* P₄O₆ in P2₁/m, No. 11, O-site F: the study of a defect in HSE06 (with r2SCAN+rVV10's lattice and size correction) HSE06 acceptor ionisation energy of the defect, measured from the top of the valence band 3.03 eV, depth of the deepest CTL from the closest band edge (HSE06 hybrid functional) 2.17 eV, HSE06 donor transition level of the dopant below the conduction-band minimum 2.17 eV